| crystal | symmetry | theory | resistivity–mean free path product along the worst axis [×10⁻¹⁶ Ω m²] |
|---|---|---|---|
| Zn3AuY2 | Fmmm | r²SCAN | 18.0 |
| LaCaSr | P4/nmm | r²SCAN | 36.0 |
| AlPd2Sr2 | Fdd2 | r²SCAN | 41.6 |
| In2ZnPd3 | P4/mmm | r²SCAN | 11.6 |